AlN, $\mathrm{Si_{Al}}$-$\mathrm{Si_{Al}}$ pair by HSE06 → metastable transition level ε(2+/1+) measured from the VBM 5.06 eV, metastable transition level ε(2+/1+) measured down from the CBM 0.54 eV, metastable transition level ε(1+/0) measured from the VBM 4.58 eV, metastable transition level ε(1+/0) measured down from the CBM 1.02 eV
TlGeSbO6 (P-31c) by r2SCAN shifted to the HSE06 gap → calculated optical absorption onset relative to E$_g$ 0.17 eV, energy at which direct absorption first reaches 10 per micrometre 4.18 eV, direct absorption coefficient at 589 nm 0.00 per μm, η$_{max}$ of an ideal 0.5 μm thick solar cell (direct transitions only) 12.3 %
Li$_5$La$_5$Si$_4$N$_{12}$ (No. 117), $\mathrm{Cr_{Li}}$, site 2c at 0 0.5 0, in the growth that favours it most by r2SCAN with HSE06 band edges → defect formation energy E^f for a mid-gap Fermi level 0.62 eV
Dion–Jacobson layered perovskite CsLaNb$_2$O$_7$, n-type conduction by HSE06 + spin-orbit coupling → thermopower at 300 K for a doping level of 1e+18 cm⁻³ -490 μV K⁻¹, thermopower at 300 K for a doping level of 1e+19 cm⁻³ -293 μV K⁻¹, thermopower at 300 K for a doping level of 1e+20 cm⁻³ -121 μV K⁻¹, thermopower at 300 K for a doping level of 1e+21 cm⁻³ -20 μV K⁻¹
substitutional Bi impurity (Ge or Si site) at the Ge-on-Si(110) interface, 0.8×10¹⁴ per cm² by r²SCAN → segregation energy from bulk Si -0.04 eV, segregation energy from bulk Ge 0.00 eV
glassy B$_{0.61}$N$_{0.39}$:H (23 at.% H, 2.021 g/cm3) by r2SCAN+rVV10 (remark: a learned potential made the glass) → elastic modulus 156.128 GPa, average coordination number 3.751, average bond length 1.559 Å, formation energy E$_f$ -0.580 eV per atom, pressure 3.364 GPa
Ba2Te2S5 (P-1) by r2SCAN+rVV10 → effective hole mass along a direction tilted 8° from the normal to the b–c plane 0.70 m_e, m* of holes at 18° from the c-axis 0.94 m_e, hole effective mass at 18° from the normal to the ac plane 4.5 m_e
Y$_3$Cu$_4$B$_4$C$_3$ (No. 139) by r²SCAN → Y 4d PDOS at E$_F$ (states/eV/Y atom) 0.37, Cu 3d PDOS at E$_F$ (states/eV/Cu atom) 0.11, B 2p PDOS at E$_F$ (states/eV/B atom) 0.26, C 2p PDOS at E$_F$ (states/eV/C atom) 0.13
trirutile ZnTa$_2$O$_6$, $\mathrm{Co_{Zn}}$ by r2SCAN with HSE06 band edges (remark: further charges may be stable) → spectral width of the emission at T = 300 K (e⁻ capture, initial q = +1) 0.55 eV
GdRuSi (No. 129) by r²SCAN → formation energy -0.9 eV per atom
MgPb$_2$SnTe$_4$ (No. 12) by PBEsol (remark: doubtful) → low-frequency dielectric constant 101
chalcopyrite CuGaTe$_2$, +0.5% uniaxial strain along [110] by B1WC → calculated lowest direct band-gap energy E$_{dir}$ 1.222 eV [measured: unstrained CuGaTe2 (chalcopyrite, I-42d): band gap = 1.24 eV (direct)]